Simulation summary

Within BEEF-vdW, tetragonal BiPu2Sb in No. 123 is found to have a unit cell volume (Z = 1) of 132.5 Å³ and a volume per atom of 33.12 Å³.